monoclinic strontium gadolinium fluoride SrGdF5 (#15)
functional: r²SCAN shifted to the HSE06 gap
photon energy hν at the 1 per micron onset of direct absorption: 9.39 eV
calculated onset–gap separation (E_onset − E_gap): 0.12 eV
photon energy hν at the 10 per micron onset of direct absorption: 10.07 eV
α_dir(589 nm): 0.00 per μm
ideal solar conversion efficiency of a 0.5 micron thick PV cell without phonon-assisted absorption: 0.0 %

tetragonal Ta-Ga compound Ta5Ga3 (#140)
functional: r2SCAN
unscreened Drude plasma energy: 3.61 eV
lowest bare plasma energy over all polarisations: 3.20 eV
lowest-energy plasmon: 19.90 eV
opaque-surface solar absorptance α_sol: 47 %
visible light transmittance of a 10 nm film: 25 %
hyperbolic window width: 0.00 eV